When Pb<sub>3</sub>ZrNb<sub>2</sub>O<sub>9</sub> (Cm) is calculated with DFT-PBEsol, the cell volume V is 407.9 Å³ and the number of formula units Z is 2.
When Li<sub>4</sub>Sr<sub>3</sub>Sb<sub>4</sub> (Immm) is calculated with r²SCAN+rVV10, the unit cell volume (Z = 2) is 567.8 Å³ and the volume per atom is 25.81 Å³.
We ran DFT-r2SCAN on Ca<sub>3</sub>VO<sub>6</sub> (Cmc2<sub>1</sub>) and found that its volume of the conventional unit cell is 564.4 Å³ and its number of atoms in the cell is 40.
We ran r²SCAN+D3(BJ) on Lu<sub>6</sub>IrO<sub>12</sub> (R-3) and found that its unit-cell volume (hexagonal axes) is 719.1 Å³ and its number of formula units Z is 3.
We ran DFT-PBEsol on stannous oxide (Fm-3m) and found that its unit cell volume (8 atoms) is 127.2 Å³.
When MnICl (Pmn2<sub>1</sub>) is calculated with r²SCAN+U+rVV10, the conventional cell volume is 165.6 Å³, the number of atoms in the cell is 6 and the volume per atom is 27.60 Å³.
When Si<sub>5</sub>H<sub>4</sub> (Imma) is calculated with r²SCAN+rVV10, the cell volume is 558.0 Å³ and the number of atoms in the cell is 36.
When Ti4TaN3 (Cmcm) is calculated with DFT-r2SCAN, the cell volume V (32 atoms) is 371.8 Å³.
We ran DFT-r2SCAN on La<sub>3</sub>Ag<sub>2</sub>In<sub>7</sub> (R-3m) and found that its volume of the unit cell (hexagonal axes, 36 atoms) is 917.3 Å³.
When TaVSi2P2 (P4mm) is calculated with DFT-HSE06, the unit cell volume is 83.66 Å³ and the number of formula units Z is 1.
When hafnium indium carbide (R-3m) is calculated with DFT-r2SCAN, the conventional cell volume (hexagonal axes) is 210.9 Å³, the number of atoms in the cell is 12 and the volume per atom is 17.57 Å³.
When BaIrAs<sub>2</sub> (Cmcm) is calculated with r²SCAN+rVV10, the cell volume is 362.1 Å³ and the number of atoms in the cell is 16.
We ran r²SCAN0 on A15 trivanadium silicide (Pm-3n) and found that its unit-cell volume is 100.3 Å³, its number of atoms in the cell is 8 and its volume per atom is 12.54 Å³.
When Ag<sub>3</sub>Ge<sub>5</sub>As<sub>6</sub> (I-43m) is calculated with DFT-r2SCAN, the unit cell volume is 1235 Å³ and the number of formula units Z is 4.
We ran DFT-HSE06 on Rb2KRhF6 (Fm-3m) and found that its unit cell volume (40 atoms) is 723.5 Å³.
We ran MACE-MPA-0 (machine-learned potential) on Cd<sub>2</sub>Si<sub>2</sub>PSbAs<sub>2</sub> (C2) and found that its cell volume is 404.8 Å³ and its number of formula units Z is 2.
When Ti<sub>2</sub>NSb (P6<sub>3</sub>/mmc) is calculated with DFT-r2SCAN, the unit cell volume (Z = 2) is 116.0 Å³ and the volume per atom is 14.51 Å³.
We ran r²SCAN+U+rVV10 on RbAgCoBr<sub>5</sub> (C2/c) and found that its unit cell volume (32 atoms) is 1003 Å³.
We ran DFT-r2SCAN on Ta5Mo (Cmmm) and found that its volume of the conventional unit cell is 211.9 Å³ and its number of formula units Z is 2.
We ran MACE-MPA-0 (machine-learned potential) on Mn<sub>2</sub>FePtNi<sub>4</sub> (Pmm2) and found that its cell volume (Z = 1) is 98.02 Å³.
When SiH2S (Pmmn) is calculated with r²SCAN+rVV10, the volume of the unit cell (Z = 2) is 127.4 Å³.
We ran rev-vdW-DF2 on BP (P63/mmc) and found that its cell volume V is 63.37 Å³ and its number of formula units Z is 2.
We ran MACE-MPA-0 (machine-learned potential) on MnPd<sub>2</sub>Ga (I4/mmm) and found that its unit cell volume (8 atoms) is 119.5 Å³ and its volume per atom is 14.94 Å³.
When LuBiAl2O6 (Fm-3m) is calculated with MACE-MPA-0 (machine-learned potential), the volume of the conventional unit cell (Z = 4) is 418.7 Å³.